Simulation summary

Compound, Space group, Method, Sommerfeld coefficient γ [mJ/(mol K²)]
GaHf4Si, "P4/mcc, tetragonal", PBEsol with the coupling to phonons, 13.50